DFT results

We ran r2SCAN+rVV10 on demicheleite-(Br) (BiSBr) (Pnma) and found that its unit cell volume (12 atoms) is 328.2 Å³ and its volume per atom is 27.35 Å³.

When Ga3Cu5Cr2 (P4/nmm) is calculated with DFT (r2SCAN), the volume of the conventional unit cell is 260.0 Å³ and the number of formula units Z is 2.

We ran r2SCAN+U on CrTiO4H (Pmc21) and found that its cell volume (14 atoms) is 135.5 Å³.

When HfO6S (Pnma) is calculated with DFT (r2SCAN), the unit cell volume (Z = 4) is 435.2 Å³.

We ran r2SCAN+rVV10 on Ge2TeSe (P4/mmm) and found that its volume of the conventional unit cell is 96.93 Å³, its number of formula units Z is 1 and its volume per atom is 24.23 Å³.

When HgCsBr3 (Pm-3m) is calculated with DFT (PBEsol), the cell volume V (Z = 1) is 171.0 Å³.

When InCuSc (P63/mmc) is calculated with DFT (PBEsol), the cell volume (Z = 2) is 108.9 Å³.

When palmierite-type Nb2Ba3O8 (R-3m) is calculated with hybrid DFT (HSE06), the volume of the unit cell (hexagonal axes, Z = 3) is 682.5 Å³.

We ran DFT (PBEsol) on Mg4Te3S (Cm) and found that its unit cell volume is 484.2 Å³ and its number of atoms in the cell is 16.

We ran r2SCAN+D3(BJ) on CaGeH6 (R-3) and found that its conventional cell volume (hexagonal axes, Z = 3) is 236.2 Å³.

We ran DFT (r2SCAN) on TlBa2PCl2 (P-6m2) and found that its cell volume V is 209.1 Å³ and its number of formula units Z is 1.

When AgTe5 (Cmcm) is calculated with optB86b-vdW, the unit cell volume is 710.6 Å³ and the number of formula units Z is 4.

We ran r2SCAN+U on rock-salt MnO (Fm-3m) and found that its cell volume V is 87.68 Å³ and its number of atoms in the cell is 8.

We ran DFT (r2SCAN) on Ru3Ta (P63/mmc) and found that its cell volume V (Z = 2) is 116.2 Å³ and its volume per atom is 14.53 Å³.

When YBe2Al2 (I4/mmm) is calculated with DFT (r2SCAN), the volume of the conventional unit cell is 156.8 Å³, the number of atoms in the cell is 10 and the volume per atom is 15.68 Å³.

When Al2Co6Rh6NbTa (Imm2) is calculated with DFT (r2SCAN), the cell volume V is 410.5 Å³ and the number of formula units Z is 2.

We ran DFT (r2SCAN) on Ca3BaS4 (P4/mmm) and found that its conventional cell volume is 208.2 Å³ and its number of formula units Z is 1.

We ran SevenNet-l3i5 (machine-learned potential) on Pt2PdMn3 (P3m1) (remark: not the ground state) and found that its unit cell volume is 87.94 Å³ and its number of atoms in the cell is 6.

We ran N12 on Al2ZnGeN4 (I-42m) and found that its cell volume V (16 atoms) is 170.1 Å³.

When BiAlAg2Co2 (P3m1) is calculated with SevenNet-l3i5 (machine-learned potential), the volume of the unit cell is 107.6 Å³ and the number of formula units Z is 1.

We ran DFT (r2SCAN) on BaScPt2Al (I-4m2) and found that its unit-cell volume (Z = 2) is 225.4 Å³.

When TiZrSr2O6 (Pmm2) is calculated with DFT (PBEsol), the unit-cell volume is 131.2 Å³ and the number of formula units Z is 1.

When In2ZnAg2S5 (Cm) is calculated with DFT (PBEsol), the unit cell volume is 455.9 Å³ and the number of atoms in the cell is 20.

When PuNaF4 (P3) is calculated with DFT (r2SCAN), the unit cell volume is 240.7 Å³ and the number of formula units Z is 3.

When Ta2MoCo9 (R3m) is calculated with DFT (PBEsol), the unit cell volume (hexagonal axes) is 409.1 Å³ and the number of formula units Z is 3.

When Al5Cu (P4/mmm) is calculated with MACE-MPA-0 (machine-learned potential), the cell volume (6 atoms) is 93.03 Å³.

We ran DFT (r2SCAN) on TiZrPb2O6 (I4mm) (remark: doubtful: it relaxed to a cell whose proportions differ from the given one's by over 8%) and found that its volume of the conventional unit cell (20 atoms) is 269.9 Å³.

When BiVO4 (P4/nbm) is calculated with CHGNet 0.3.0 (machine-learned potential), the unit cell volume (Z = 2) is 156.2 Å³.

When ScAu5S4 (P-1) is calculated with PET-MAD-S 1.6 (machine-learned potential), the conventional cell volume (Z = 1) is 211.3 Å³.

We ran GAM on Cu3Ti4 (I4/mmm) and found that its volume of the unit cell is 213.3 Å³ and its number of atoms in the cell is 14.

When HgAgLi3 (C2/c) is calculated with DFT (r2SCAN), the unit cell volume is 334.8 Å³ and the number of atoms in the cell is 20.

When CaPtAl2 (Cmcm) is calculated with hybrid DFT (HSE06), the cell volume (16 atoms) is 320.2 Å³ and the volume per atom is 20.01 Å³.